DFT results

## CdSrSi in P6$_{3}$/mmc, hexagonal, in the SrAgSi lattice
PET-MAD-S 1.6 (machine-learned potential) results
lowest optical phonon at the zone centre (negative if imaginary): 66.83 cm⁻¹

## Cd$_{3}$MnO$_{4}$ in Pmmm, orthorhombic, in the MgCd$_{3}$O$_{4}$ lattice
r²SCAN results
lowest optical phonon at the zone centre (negative if imaginary): 92.37 cm⁻¹

## MoHfGe$_{4}$ in C2/m, monoclinic, in the NbMoGe$_{4}$ lattice
r²SCAN results
lowest optical phonon at the zone centre (negative if imaginary): 136.3 cm⁻¹

## MgPb$_{4}$TeSe$_{4}$ in I4/m, tetragonal, in the Pb$_{4}$CdTeSe$_{4}$ lattice
GFN1-xTB (tight binding) results
lowest optical phonon at the zone centre (negative if imaginary): -45.66 cm⁻¹

## CsNO$_{3}$ in Pmmn, orthorhombic
SOGGA results
lowest optical phonon at the zone centre (negative if imaginary): 41.93 cm⁻¹
mean electronic relative permittivity: 2.555
long-wavelength refractive index (mean over directions): 1.598
measured: CsNO3 (hexagonal, P31): refractive index = 1.55

## Au$_{4}$La in I4/mmm, tetragonal
GGA-PBEsol results
lowest optical phonon at the zone centre (negative if imaginary): 15.75 cm⁻¹

## HgCs$_{2}$GeSe$_{4}$ in I-42m, tetragonal, under uniaxial strain of -3.6% in the [110] direction, other dimensions fixed
r²SCAN results
lowest optical phonon at the zone centre (negative if imaginary): 34.50 cm⁻¹
mean electronic relative permittivity: 5.251
long-wavelength refractive index (mean over directions): 2.292

## Sn$_{2}$AlMgBa in I-4m2, tetragonal, sheared by +1.5% between the [001] and [100] axes
r²SCAN results
lowest optical phonon at the zone centre (negative if imaginary): 45.26 cm⁻¹

## Al$_{3}$RhCo$_{2}$ in Cmmm, orthorhombic, in the Ru$_{2}$RhAl$_{3}$ lattice
HSE results
lowest optical phonon at the zone centre (negative if imaginary): 148.5 cm⁻¹

## ordered Sn$_{0.5}$Ge$_{0.5}$ in C2/m, monoclinic
GFN1-xTB (tight binding) results
lowest optical phonon at the zone centre (negative if imaginary): 35.16 cm⁻¹

## CuMgBa in P4/nmm, tetragonal, in the BaMgAu lattice
HSE results
lowest optical phonon at the zone centre (negative if imaginary): 41.09 cm⁻¹

## GeSi3C4 in P-4m2
r²SCAN results
lowest optical phonon at the zone centre (negative if imaginary): 215.0 cm⁻¹
mean electronic relative permittivity: 6.777
long-wavelength refractive index (mean over directions): 2.603

## ordered CdS$_{0.25}$Se$_{0.75}$ in R3m, rhombohedral, +2% isotropic strain within the (0001) plane
HSE results
lowest optical phonon at the zone centre (negative if imaginary): 30.83 cm⁻¹

## FrNS$_{3}$ in R3m, rhombohedral
r²SCAN results
lowest optical phonon at the zone centre (negative if imaginary): 55.78 cm⁻¹

## ordered Mg$_{0.5}$Cd$_{1.5}$PbO$_{4}$ in R-3m, rhombohedral
GGA-PBEsol results
lowest optical phonon at the zone centre (negative if imaginary): 65.09 cm⁻¹

## AuNi$_{2}$ZnN in P4/mmm, tetragonal
PET-OMat-S (machine-learned potential) results
lowest optical phonon at the zone centre (negative if imaginary): 82.35 cm⁻¹